Calculated properties

rhombohedral mercury platinum oxide (HgPtO2) (R-3m) by optB86b-vdW => total magnetic moment 0.00 μB per formula unit
orthorhombic intermetallic Eu2Bi3 (Immm) by LDA (VWN) (remark: another spin order may be lower) => total spin moment per formula unit 13.64 μB
trigonal intermetallic CoAgCu (P3m1) by GGA-PBE => net moment 0.00 μB/formula unit
tetragonal chromium ruthenium oxide (CrRuO4) (I41md) by r2SCANh => magnetic moment 0.00 μB/formula unit